TlBa2Cr2F11 in #139 was studied in r2SCAN+U, where its net magnetization equals 0.0 μB/atom. Within LDA, RuSF in P3m1 is found to have a net magnetization of 0.1 μB/atom. ordered Ba0.5Sr0.5Sc3TiOs3Sb in #99 was studied in r²SCAN, where its net magnetization equals 0.0 μB/atom. Within r²SCAN, TaPd5 in Cmmm is found to have a net magnetization of 0.0 μB/atom.